DFT results

With r2SCAN, we obtain for Mn2RhAuN [P4/mmm, no. 123] a real dielectric function ε_1(633 nm) of 3.9 and an imaginary permittivity ε″ at 633 nm of 20.

Calculations on Ti2PdCuGa2 [P-6m2, no. 187] with r2SCAN yield a Ti 3d orbital occupancy per atom of 2.8, an E_F-referenced center of mass of the occupied Ti 3d partial DOS of -1.80 eV, a Pd 4d orbital occupancy per atom of 9.2, an E_F-referenced center of mass of the occupied Pd 4d partial DOS of -3.99 eV, a Cu 3d orbital occupancy per atom of 9.7 and an E_F-referenced center of mass of the occupied Cu 3d partial DOS of -3.54 eV.

Calculations on TlIn5S7 [P21/m, no. 11] with r2SCAN yield an energy above the hull (EAH) of 0.0 meV atom⁻¹, a cohesive energy of 3.41 eV per atom, a theoretical density of 5.41 g/cm³ and a formation energy E_f calculated with spin–orbit coupling (SOC) of -0.726 eV per atom.

With r²SCAN with spin–orbit coupling, we obtain for KCeNbO5 [C2/c] a VB spin splitting of 0.00 meV, a spin-splitting parameter α of the valence band of 0.00 eV Å, a conduction band spin-splitting energy of 0.00 meV and a spin-splitting coefficient α for conduction electrons of 0.00 eV Å.

Calculations on Pu2VCl8 [C2/m, no. 12] with r²SCAN+U+rVV10 yield a hole mass along the b-axis of 2.9 m₀.

Calculations on CoAs2O6 [P-31m, no. 162] with PBEsol+DMFT yield a largest lasting magnetic moment of any d shell in the paramagnetic regime of 2.886 μ_B and a largest instantaneous d-shell magnetic moment of 2.909 μ_B.

With r2SCAN, we obtain for TbCu(SO4)(OH)3 [Pnma] (remark: without LO-TO splitting) a top zone-centre optical mode of 3737 cm⁻¹.

With r²SCAN+rVV10, we obtain for C12H10MnN4O10 [C2/c, no. 15] an average on-site harmonic force constant for manganese of 144 N/m, an average on-site harmonic force constant for carbon of 821 N/m, an average on-site harmonic force constant for oxygen of 455 N/m, an average on-site harmonic force constant for nitrogen of 629 N/m and an average on-site harmonic force constant for hydrogen of 194 N/m.

With r²SCAN with spin–orbit coupling, we obtain for C7H6N4O4 [P-1] a VB spin splitting of 0.00 meV, a spin-splitting parameter α of the valence band of 0.00 eV Å, a conduction band spin-splitting energy of 0.00 meV and a spin-splitting coefficient α for conduction electrons of 0.00 eV Å.

Calculations on a calcium-on-zirconium antisite defect (Ca_Zr) in CaZrV2O8 [I-4m2, no. 119] with r²SCAN with HSE06 band edges (remark: further charges may be stable) yield an ε(−1/−2) − E_v of 1.12 eV and an E_c − ε(−1/−2) of 2.86 eV.

Calculations on Cd4SiS6 [Cc, no. 9] with r²SCAN shifted to the HSE06 gap yield a calculated offset of the absorption onset above the band gap of 0.24 eV, a photon energy hν at the 10 per micron onset of direct absorption of 4.07 eV, a direct optical absorption coefficient α at λ = 589 nm of 0.00 per μm and an ideal solar cell efficiency η (thickness L = 0.5 μm, direct absorption) of 7.5 %.

With r²SCANh, we obtain for Cu4C4N4TeSeS2 [Cm] a calculated electronic band gap of 2.8 eV.

Calculations on Be2TaBO6 [Ibam] with r2SCAN yield a formation enthalpy of -2.8 eV per atom.

Calculations on Li4CdO3 [R-3m, no. 166] with r2SCAN yield a STH level depth of 1.28 eV and an E_ST (hole) of 0.409 eV.

Calculations on L12 Mn3Ir [Pm-3m, no. 221] with LAK yield a formation enthalpy of -0.4 eV per atom.

Calculations on BaCu(CO3)F2 [P63/m, no. 176] with r2SCAN yield an in-plane (ab) electron effective mass of 29 m₀ and a conduction-band effective mass along c of 14 m₀.

With r2SCAN, we obtain for VCrAl [P3m1] a net magnetization of 0.0 μB per atom.

Calculations on beryllium selenide [P4/nmm, no. 129] (uniaxial strain ∥ [100]: -0.5%) with HSE06+D3 yield a lowest zone-centre optic mode frequency (negative when imaginary) of 136.9 cm⁻¹.

Calculations on P2S3 [Pmn21] with r²SCAN+rVV10 yield a band gap pressure coefficient of -62.8 meV/GPa, a calculated band gap volume deformation potential of 0.87 eV, a calculated volume deformation potential of the minimum direct band gap of 0.84 eV and a bulk modulus of 13.8 GPa.

With WC, we obtain for lithium persulfide [F-43m, no. 216] (remark: doubtful: it includes the strain energy of another functional's geometry) a formation enthalpy of -0.3 eV per atom.

With PBEsol, we obtain for MoWCoNi2Si4 [P1] a density of states N(E) averaged over approximately E_F ± 0.4 eV of 0.523 states/eV per atom.

With r²SCAN+rVV10, we obtain for ThIrSb [F-43m, no. 216] a formation enthalpy of -1.0 eV per atom.

Calculations on LaY5Cu4 [P4/mmm, no. 123] with r2SCAN yield a C11 of 105 GPa, a C12 of 38.2 GPa, a C13 of 34.3 GPa, a C33 of 89.8 GPa, a C44 of 31.5 GPa and a C66 of 27.6 GPa.

Calculations on a fluorine-on-sulfur substitution (F_S) in Zn3SeS2 [Cc, no. 9] (position 4a, x/a = 0.39, y/b = 0.25, z/c = 0.63) with HSE06 yield an ε(+1/−1) − E_v of 2.39 eV and an E_c − ε(+1/−1) of 0.60 eV.

Calculations on KGeF2Cl [P21/m, no. 11] with LDA (remark: doubtful) yield a hole effective mass (harmonic mean over directions) of 0.914 m₀.

With r2SCAN, we obtain for CaAg4Zn2 [I4/mmm, no. 139] an average partial charge on calcium by Bader partitioning of 1.41 e, an average partial charge on silver by Bader partitioning of -0.44 e and an average partial charge on zinc by Bader partitioning of 0.16 e.

With PBEsol, we obtain for Zr2SnN [R3m] (on the lattice of Ti2SnN) a bulk resistivity at room temperature of 9 μΩ cm.

With r2SCAN, we obtain for pyrochlore scandium pyrosilicate [Fd-3m, no. 227] ((111)-plane biaxial strain: -1%) a one-third of the trace of the high-frequency dielectric tensor of 4.101, a n_∞ (orientational average) of 2.025 and a signed birefringence (n_ε − n_ω) of 0.002. In the lab, unstrained Sc2Si2O7 (thortveitite, C2/m) shows a refractive index of 1.756 (single crystal, at 589 nm, least principal value).

With r²SCAN+U, we obtain for Mn3O5F [C2/m, no. 12] a bulk modulus B_0 of 205 GPa.

Calculations on a tantalum-on-magnesium substitution (Ta_Mg) in MgZn7Se8 [F-43m, no. 216] (growth conditions most conducive to defect formation) with r²SCAN with HSE06 band edges (remark: further charges may be stable) yield a defect formation enthalpy with the Fermi energy at midgap of 1.87 eV.

With r²SCAN+rVV10, we obtain for Sn3S2Br2 [C2/m, no. 12] an energy above the hull (EAH) of 40 meV atom⁻¹, a cohesive energy of 3.40 eV per atom, a theoretical density of 4.86 g/cm³ and a formation energy E_f calculated with spin–orbit coupling (SOC) of -0.603 eV per atom.

With r²SCAN+rVV10, we obtain for non-crystalline Zn-In-Ga-Si-O (cation ratio Zn:In:Ga:Si = 69:20:6:5) (remark: a learned potential made the glass) an optical relative permittivity ε_opt of 4.10 and a static dielectric constant of 12.7.